Pd₆AuZn₂ (P4₂/mnm) was studied in r2SCAN, where its ratio of absorption cross-section to particle volume for a small sphere suspended in water at wavelengths of 400 to 700 nm equals 18 μm²/μm³ and its ratio of absorption cross-section to particle volume for a small sphere suspended in water at wavelengths of 700 to 1350 nm equals 4.2 μm²/μm³.
PdAuO2 (P63/mmc) was studied in r2SCAN, where its ratio of absorption cross-section to particle volume for a small sphere suspended in water at wavelengths of 400 to 700 nm equals 12 μm²/μm³ and its ratio of absorption cross-section to particle volume for a small sphere suspended in water at wavelengths of 700 to 1350 nm equals 10 μm²/μm³.